First-principles data

Crystal	Symmetry	System	observed	Method	Remark	Calculated band gap [eV]
MnCr₂O₈	#147	parallel spin alignment	-	rev-vdW-DF2	-	0.9
K₂Pt(IO₃)₆	#148	-	-	GW (G0W0@r2SCAN)	-	4.5
Mg₃Zn₃S₂Se₂Te₂	#5	-	-	TPSSh	-	2.2
ZnBiSb	#12	-	-	r2SCAN+rVV10	-	0.0
ordered NaGa₀.₅Al₀.₅O₂	#82	-	-	r2SCAN meta-GGA	-	4.2
beta-silicon nitride	-	(0001) biaxial strain, ε = +1.5%	unstrained Si3N4 (amorphous): band gap = 4.8 eV (photoelectron spectroscopy)	HSE06 hybrid DFT	-	5.9
NbAg	#129	-	-	HISS	-	0.0
aluminum antimonide (AlSb)	#136	-	AlSb (F-43m): band gap = 1.6 eV (300 K)	evGW0@r2SCAN	-	1.5
ordered Hf₀.₅Ti₀.₅Se₂	#74	(1 1 0)-oriented surface, 5.2 Å thick	-	HISS	-	1.8
GeS	P212121	-	GeS (orthorhombic): band gap = 1.6 eV (indirect)	HSE06 hybrid DFT	-	1.8
Sc₂W₄Al₃C₃	#15	-	-	r2SCAN meta-GGA	-	0.0
Ni₄Pt₅	#1	-	-	HSE06 hybrid DFT	-	0.0
Cs3RuCl6	C2/m	-	-	r2SCAN+rVV10	-	0.6
dipotassium oxide (K₂O)	#62	-	-	DFT (PBEsol)	-	2.3
CoTeBr	#59	2D sheet, 2-layer	-	HSE06 hybrid DFT	-	0.0
PdAlF6	C2/m	-	-	DFT (PBEsol)	-	0.0
Cu3AsS4	P-43m	+2% uniaxial strain along [110], other dimensions held	unstrained Cu3AsS4 (phase not stated): band gap = 1.24 eV (298 K)	HSE06 hybrid DFT	doubtful	0.4
Ca₂Au₁₂Zn₅	#166	-	-	r2SCAN meta-GGA	-	0.0
Sc₄OsCl₄	#15	-	-	HSE06 hybrid DFT	-	1.4
Li₂PuF₈	#12	-	-	r2SCAN meta-GGA	-	0.5
HfBiTe	-	sheet	-	r2SCAN meta-GGA	-	0.0
Mg₃Y₃CuSi₂	#189	-	-	HSE06 hybrid DFT	-	0.0
CuAg₂SbTe₄	#65	-	-	HSE12	-	0.0
CsNa₂CrH₆	#58	-	-	r2SCAN meta-GGA	-	2.8
Li₂MgNbO₂F₃	#44	-	-	HSE06 hybrid DFT	-	2.5
BiTlF6	R-3	-1.2% biaxial strain in the (10-10) plane	-	DFT-LDA	-	2.2
WMoSn	#139	-	-	r2SCAN meta-GGA	-	0.0
vanadium phosphide (VP)	#109	-	-	BEEF-vdW	-	0.0
Fe₇Ti₃O₁₅	#9	-	-	HSE06 hybrid DFT	-	1.3
SrNiO₂	#63	-	-	r2SCAN+U	-	1.7
LaNaO2	R-3m	-	-	WC	-	2.0
HfNiRh₄Zn₂	#123	-	-	r2SCAN meta-GGA	-	0.0